crystal, space group, case, functional, e-ph resistivity at 300 K (I ∥ ab) [μΩ-cm], phonon contribution to the c-axis resistivity at 300 K [μΩ-cm], λ, electron MFP at 300 K [nm]
TiW2N3, R32, -, DFT-r2SCAN, 23.74, 31.67, 0.503, 5.372
Ta3ZrVN5, P3m1, same cell size and shape as Ta3NbVN5, DFT-r2SCAN, 19.75, 110.1, 0.278, 15.50